Computed values

formula  symmetry  method  result
Ni3Bi2S2  R-3m, rhombohedral  DFT (r2SCAN)  imaginary dielectric function ε_2 (interband only) at 0.5 eV 31; imaginary dielectric function ε_2 (interband only) at 0.75 eV 22; imaginary dielectric function ε_2 (interband only) at 1 eV 31; imaginary dielectric function ε_2 (interband only) at 1.25 eV 26; imaginary dielectric function ε_2 (interband only) at 1.5 eV 22; imaginary dielectric function ε_2 (interband only) at 2 eV 21
W2As3  P21/m, monoclinic  DFT (r2SCAN)  imaginary dielectric function ε_2 (interband only) at 3 eV 16; imaginary dielectric function ε_2 (interband only) at 5 eV 15